Simulation summary

With DFT-r2SCAN, we obtain for Tl2Te3 [I41md] a volume of the conventional unit cell (20 atoms) of 889.0 Å³ and a volume per atom of 44.45 Å³.